Computed values

With PBEsol, we obtain for tetragonal Mn3Rh (space group P-4m2, #115) (under +5.4% shear between [001] and [110]) a calculated band-gap energy of 0.0 eV. Calculations on orthorhombic aluminium trifluoride (space group Cmcm, #63) with r2SCAN yield a calculated density of 2.86 g cm⁻³, an E_compound − E_competing phases of 8 meV per atom and a cohesive energy of 5.42 eV per atom. In the lab, AlF3 (R-3c) shows a density of 3.197 g/cm³ (293 K) and a cohesive energy of 2067.5 kJ/mol (298 K, enthalpy of atomisation at 298.15 K).